Computed values

formula & symmetry & case & functional & remark & result \\
\hline
CsK5P2 & P3m1 & - & DFT-LDA & - & GH 8.24 GPa; E_Hill 21.68 GPa; elastic stiffness constant C11 32.12 GPa; elastic stiffness constant C12 17.72 GPa; elastic stiffness constant C13 8.90 GPa \\
ordered MnCo2Ge0.75Si0.25 & R-3m & - & DFT (r2SCAN) & - & calculated energy gap 0.0 eV \\
TlCd3Mg6 & P2_1/m & - & DFT (r2SCAN) & - & current spin polarization (I_maj − I_min)/(I_maj + I_min) 0.00 %; smallest principal value of the plasma frequency tensor 4.65 eV; largest principal plasma frequency 5.37 eV; electron mean free path–resistivity product λρ_0 17.0 10⁻¹⁶ Ω m²; best-axis ρλ product 15.2 10⁻¹⁶ Ω m²; worst-axis ρλ product 20.0 10⁻¹⁶ Ω m² \\
ordered Cd0.25Zn0.75SiAs2 & P1 & - & AMSET (on r2SCAN's bands) & - & electron mobility in the cell 769.4 cm2/V·s; hole mobility μp in the solar cell 399.5 cm2/V·s \\
Hg2GeS4 & I-4 & - & DFT (r2SCAN) & - & m*_DOS (electrons) 0.19 m_e; Nc at 300 K 2.1e+18 cm^-3; energy separation to the next conduction band 1.61 eV; effective hole mass 1.1 m_e; density-of-states mass md* for holes 3.3 m_e; valence band effective density of states Nv at 300 K 1.5e+20 cm^-3 \\
ZnRbP & P6_3/mmc & - & DFT (PBEsol) & doubtful & static εr 12 \\
Ba2Ca2P2O & I4/mmm & - & r2SCAN + SOC & The undoped crystal's own electrons and holes change the coefficient by 10 μV/K or more up to 10¹⁸ per cm³ at 900 K, and the second set's often at heavier doping and lower temperature too. Those values hang on the gap, and on giving electrons and holes the same relaxation time. r2SCAN usually makes a gap too narrow. HSE06 gives these bands a gap of 1.09 eV & undoped Seebeck coefficient α at 600 K (scattering rate ∝ DOS) -391 uV/K; undoped Seebeck coefficient α at 900 K (scattering rate ∝ DOS) -327 uV/K \\
TiS3 & P2_1/m & P substituting for S (PS), 2e (0.03, 0.25, 0.82) & r2SCAN+rVV10 with HSE06 band edges & - & E(+/3+) - E_VBM 0.15 eV; E_CBM - E(+/3+) 0.94 eV; E(0/+) - E_VBM 0.28 eV; E_CBM - E(0/+) 0.81 eV; E(−/0) - E_VBM 0.53 eV; E_CBM - E(−/0) 0.56 eV \\
Cd3PbSe2Te2 & Cm & - & DFT (r2SCAN) & - & mean atomic volume 33 A^3/atom \\
MgZr2Ir3 & P4/mmm & - & DFT (r2SCAN) & - & density of states within about 0.2 eV of the Fermi energy 0.461 states/eV per atom; polarization-averaged intraband plasma energy 5.036 eV; ab-plane unscreened plasma frequency 6.008 eV; ωp ∥ c 1.976 eV; orientationally averaged ρλ figure of merit 12.53 10⁻¹⁶ Ω m²; basal-plane ρλ 8.850 10⁻¹⁶ Ω m² \\
HfSiO4 glass & - & Ir substituting for Hf (IrHf), mean of the individual site values & hybrid DFT (HSE06) & this method missed its lab check; a learned potential made the glass & -3 → -2 charge transition level above the valence band top, atoms fixed in the relaxed structure of charge state -3 3.13 eV; unrelaxed charge transition level, energy below E_CBM, -3 → -2 in the -3 geometry 2.81 eV \\
olivine-type Mg2GeS4 & - & N substituting for S (NS), 4c position, (x, y, z) = (0.41, 0.25, 0.28), growth chemical potentials minimizing the defect's E_form & r2SCAN with HSE06 band edges & - & ΔHf (EF = E_VBM + Eg/2) 2.31 eV \\